Calculated properties

Calculations on FeCs3Cl2F4 (P4/mmm, no. 123) with r2SCAN+U+rVV10 yield a unit cell volume (10 atoms) of 231.1 Å³ and a volume per atom of 23.11 Å³. With r2SCAN, we obtain for Ru4OsCrHf6 (Immm, no. 71) (remark: doubtful) a unit cell volume of 406.3 Å³ and a number of atoms in the cell of 24. Calculations on Sn2SeS3 (R-3m, no. 166) with r2SCAN yield a unit cell volume (hexagonal axes) of 919.8 Å³ and a number of formula units Z of 6. With r2SCAN+rVV10, we obtain for AlAgSiSe4 (I-4, no. 82) a unit cell volume (14 atoms) of 338.7 Å³. With r2SCAN, we obtain for monoclinic beta-MoO3 a unit cell volume (Z = 4) of 217.8 Å³. With r2SCAN+rVV10, we obtain for Cs3BeBr5 (I4/mcm) a unit cell volume of 1304 Å³, a number of atoms in the cell of 36 and a volume per atom of 36.23 Å³. With r2SCAN, we obtain for Mn5SeTe4 (I-4m2) (remark: not the ground state) a unit cell volume of 620.9 Å³ and a number of formula units Z of 2. With r2SCAN, we obtain for Pt3La2GeSi4 (P-4m2, no. 115) a unit cell volume (10 atoms) of 184.9 Å³. With r2SCAN+rVV10, we obtain for Ni3Ce (Pmma, no. 51) a unit cell volume of 115.0 Å³ and a number of formula units Z of 2. With OFR2, we obtain for HfTaNbIr (F-43m) a unit cell volume of 271.7 Å³ and a number of atoms in the cell of 16. Calculations on YLa3Si4O13 (P-1, no. 2) with r2SCAN yield a unit cell volume (Z = 2) of 570.8 Å³ and a volume per atom of 13.59 Å³. With PBEsol, we obtain for Zn4Co3Fe (P4/mmm, no. 123) a unit cell volume of 93.56 Å³ and a number of formula units Z of 1.